Calculated properties

When MgZnSi2P4 (I-4) is calculated with the study of doping limits (r²SCAN, against HSE06's band edges), the n-type doping limit below the conduction-band bottom is -0.16 eV, the p-type doping limit above the valence-band top is 0.51 eV and the lower doping limit is -0.16 eV.
When the (100) surface of CuAg5 (P4/mmm) (ending in half a plane of CuAg2 over 3 Ag) is calculated with r²SCAN, the tensile surface stress averaged over directions is 1.1 N/m.
When tetragonal BKS4Si (No. 82) is calculated with SevenNet-l3i5 (machine-learned potential) (remark: without LO-TO splitting), the top optical phonon is 573 cm-1.
When holes in tetragonal CuGaTe4Zn2 (No. 121) is calculated with HSE06 with spin–orbit coupling, the Seebeck coefficient at 900 K (doping 1e+18 per cm³) is 599 μV/K, the Seebeck coefficient at 900 K (doping 1e+19 per cm³) is 402 μV/K, the Seebeck coefficient at 900 K (doping 1e+20 per cm³) is 215 μV/K and the Seebeck coefficient at 900 K (doping 1e+21 per cm³) is 83 μV/K.
We ran HSE06 on a (001) slab of tetragonal strontium hafnate (terminated by SrO over HfO2, from the bulk band edges) and found that its surface ionization energy is 5.1 eV.
When orthorhombic Pd14PtTe (No. 38) is calculated with r²SCAN, the electrons per atom (filled shells, Pd 4d) is 9.3, the band centre from the Fermi level (filled shells, Pd 4d) is -2.51 eV, the electrons per atom (filled shells, Pt 5d) is 9.0, the band centre from the Fermi level (filled shells, Pt 5d) is -3.07 eV, the electrons per atom (filled shells, Te 5s) is 1.7 and the band centre from the Fermi level (filled shells, Te 5s) is -12.63 eV.
We ran r²SCAN on tetragonal InMg2Rh4Sc (No. 123) and found that its colour CIELAB (L*) is 79, its colour CIELAB (a*) is -2, its colour CIELAB (b*) is 6 and its colour CIELAB (C*) is 7.
We ran AMSET without the carriers' screening of phonons (r²SCAN's bands fitted to HSE06's, with spin-orbit coupling) on ZnAl2Se2S2 (C2) and found that its mobility of holes at 600 K by AMSET is 5 cm²/(V s), its peak power factor with holes at 600 K by AMSET is 9.4 μW/(cm K²), its Seebeck coefficient with 10¹⁹ holes per cm³ at 600 K by AMSET is 517 μV/K, its peak figure of merit with holes at 600 K for an assumed lattice is 0.45, its mobility of holes at 600 K by AMSET along the second-best axis is 2 cm²/(V s) and its rate at which polar phonons scatter holes in the pure crystal at 600 K is 295.9 per ps.
We ran r²SCAN+rVV10 on rhombohedral Ag3Cs2P2Rb (No. 166) and found that its volume is 30 Å³/atom.
We ran r²SCAN+rVV10 on orthorhombic Sb3Sn4Te (No. 65) and found that its states at Fermi level with spin-orbit coupling is 0.41 per eV per atom.
We ran r²SCAN+rVV10 on rhombohedral Br8CsHgIn2 (No. 148) and found that its quadrupole coupling size (In) is 8.08 MHz and its highest NQR line (In) is 1.34 MHz.
We ran r²SCAN on orthorhombic Ag5Ca2Zn5 (No. 47) and found that its elastic constant (C44) is 29.4 GPa, its elastic constant (C55) is 28.4 GPa and its elastic constant (C66) is 27.6 GPa.